First-principles data

| Crystal | Symmetry | Functional | Average in-plane electron effective mass (r2SCAN) [m_e] |
|---|---|---|---|
| TaNbO4Br2 | Pm | derived from a calculation of effective masses (r2SCAN on HSE06+D3's structure, without spin-orbit coupling) | 0.47 |
| zinc selenogallate (ZnGa2Se4) | C2/m | derived from a calculation of effective masses (r2SCAN on HSE06+D3's structure, without spin-orbit coupling) | 0.41 |
| indium selenide iodide (InSeI) | R3m | derived from a calculation of effective masses (r2SCAN on HSE06+D3's structure, without spin-orbit coupling) | 0.16 |
| Cd2SeBr2 | I-4m2 | derived from a calculation of effective masses (r2SCAN on HSE06+D3's structure, without spin-orbit coupling) | 0.22 |
| ZnIn2S4 | P63mc | derived from a calculation of effective masses (r2SCAN on HSE06+D3's structure, without spin-orbit coupling) | 0.20 |